{"formula": "rhombohedral ordered GeTe₀.₈₇₅Se₀.₁₂₅", "sg": "R3m, No. 160", "case": "at 300 K", "xc": "r2SCAN+rVV10", "phonon thermal conductivity (κph) [W m-1 K-1]": 2.4, "lattice thermal conductivity without isotope scattering [W m-1 K-1]": 2.5, "lattice thermal conductivity κL for 100 nm grains [W m-1 K-1]": 2.0, "lattice contribution to the thermal diffusivity [mm²/s]": 1.6, "CV/V [MJ/(m³ K)]": 1.51, "heat-capacity-weighted mean anharmonic linewidth relative to frequency (%)": 1.7}